Calculations on KMg4(PO4)3 (space group P-1) with r2SCAN yield a volume of 11.9 Å³/atom.